DFT results

Formula, Symmetry, Case, Functional, Longitudinal (P-wave) modulus fed into AMSET [GPa]
copper zinc silicon sulfide (Cu₂ZnSiS₄), #31, -, strained cells' stresses (r2SCAN), 138
BiSb₃S₆, #11, -, strained cells' stresses (r2SCAN+rVV10), 57
CaBi2Se4, R-3m, "temperature: 900, carriers: electrons, doping: 19", strained cells' stresses (r2SCAN+rVV10), 66